Computed values

orthorhombic DyOs<sub>2</sub>SiC [Cmcm, orthorhombic]; r2SCAN meta-GGA (remark: 4f moments left out); net magnetic moment 0.00 μB per formula unit
PdPtS2 [Pmna]; r2SCAN meta-GGA; net magnetic moment 0.00 μB per formula unit
Sm2FeIr3 [R-3m]; r2SCAN meta-GGA (remark: 4f moments left out); net magnetic moment 0.00 μB per formula unit
UVO5 [P2221]; r2SCAN+rVV10; net magnetic moment 0.00 μB per formula unit
hexagonal In<sub>3</sub>W<sub>2</sub>Se<sub>7</sub> [P-6, hexagonal]; r2SCAN meta-GGA; net magnetic moment 0.00 μB per formula unit
tetragonal TaNbAl<sub>6</sub> [P4/mmm, tetragonal]; r2SCAN meta-GGA; net magnetic moment 0.00 μB per formula unit
CoPt [Pmma]; HISS (remark: not the ground state); net magnetic moment 0.00 μB per formula unit
Sb2O5 [C2/c]; r2SCAN+U; net magnetic moment 0.00 μB per formula unit